DFT results

tetragonal Ag2AlBS4 in #82 was studied in r²SCAN, where its isotropic average of the static dielectric tensor equals 8.5, its average polar phonon energy equals 42 meV and its mean phonon frequency equals 33 meV.
rhombohedral diindium trioxide was studied in r²SCAN, where its isotropic average of the static dielectric tensor equals 11.9, its average polar phonon energy equals 68 meV and its mean phonon frequency equals 41 meV.